DFT results

SnTl2Sb2Te6 in P-31m, no. 162
functional: r2SCAN+rVV10
unit cell volume: 382.7 Å³
number of atoms in the cell: 11

CsKNb2O6 in Amm2
functional: SevenNet-l3i5 (machine-learned potential)
unit cell volume: 296.6 Å³
number of formula units Z: 2

Nb3Ta4 in P6/mmm, no. 191
functional: DFT-PBEsol
unit cell volume (7 atoms): 126.3 Å³

Co5Ti in P-62m, no. 189
functional: DFT-PBEsol
unit cell volume (Z = 1): 65.45 Å³

Al2YSc2N5 in R3m, no. 160
functional: DFT-PBEsol
unit cell volume (hexagonal axes): 319.0 Å³
number of atoms in the cell: 30

VMg3O4 in P2/c, no. 13
functional: DFT-r2SCAN
unit cell volume: 301.1 Å³
number of atoms in the cell: 32
volume per atom: 9.410 Å³

Ga4In2TeS3Se2 in Cm, no. 8
functional: r2SCAN+rVV10+SOC
unit cell volume (Z = 2): 632.6 Å³
volume per atom: 26.36 Å³

CdPbSSe in R3m, no. 160
functional: PET-MAD-S 1.6 (machine-learned potential)
unit cell volume (hexagonal axes, 12 atoms): 347.0 Å³

TlNp3 in Pm-3m, no. 221
functional: DFT (LDA)
remark: doubtful
unit cell volume: 82.11 Å³
number of formula units Z: 1

YLuGe2O7 in C2
functional: MACE-MPA-0 (machine-learned potential)
unit cell volume (Z = 2): 309.4 Å³

CaBeSi in P4/nmm
functional: r2SCAN+rVV10
unit cell volume: 108.1 Å³
number of atoms in the cell: 6

NiCoSnO5 in P21/c
functional: r2SCAN+U+rVV10
unit cell volume: 634.9 Å³
number of formula units Z: 8

eta-carbide-type Ir2Ti4O
functional: DFT-r2SCAN
unit cell volume: 1567 Å³
number of atoms in the cell: 112

ScSr2SbO6 in C2/m, no. 12
functional: DFT-HSE06
unit cell volume: 259.4 Å³
number of formula units Z: 2

Ge2In2STe4 in Cm, no. 8
functional: DFT-r2SCAN
unit cell volume: 539.2 Å³
number of formula units Z: 2

HgMg2S2Te in Imm2, no. 44
functional: MACE-MPA-0 (machine-learned potential)
unit cell volume (Z = 2): 332.8 Å³
volume per atom: 27.73 Å³

Ni2Al2Ge in P-3m1
functional: DFT-HSE06
unit cell volume: 67.45 Å³
number of atoms in the cell: 5
volume per atom: 13.49 Å³

ZnAu2GeS4 in I-42m, no. 121
functional: PET-MAD-S 1.6 (machine-learned potential)
unit cell volume (Z = 2): 335.7 Å³

SbGa3P3As in R3m
functional: DFT-r2SCAN
unit cell volume (hexagonal axes): 554.5 Å³
number of atoms in the cell: 24

AlNbCs4As4 in I222, no. 23
functional: r2SCAN+rVV10
unit cell volume (Z = 2): 724.6 Å³
volume per atom: 36.23 Å³

GaNi6Ti in P4/mmm, no. 123
functional: DFT-HSE06
unit cell volume: 89.58 Å³
number of atoms in the cell: 8

Sb4Te4I3Cl in Cm, no. 8
functional: PET-OMat-S+D3(BJ) (machine-learned potential)
unit cell volume: 828.3 Å³
number of formula units Z: 2

Zn2CuY3 in P4/mmm, no. 123
functional: DFT-HSE06
unit cell volume: 135.1 Å³
number of formula units Z: 1

BiTlP2S6 in P21, no. 4
functional: r2SCAN+rVV10
unit cell volume (20 atoms): 476.4 Å³